First-principles data

Within r2SCAN+U, Sr3Fe2GeO9 (P-3m1) is found to have a μ_0M of 0.57 T and a spin polarization P at the Fermi energy of -39 %.